Computed values

KNaS (space group #62), phosphorus-for-sulfur substitution by r2SCAN with HSE06 band edges -> free-to-bound emission linewidth at 300 K (hole capture in charge state -1) 0.42 eV